DFT results

Within PBEsol, 2H-SiC (space group P63mc) is found to have a CBM effective mass of 0.35 m0. When SiC (phase not stated) is measured, the electron mass is 0.6 m_e.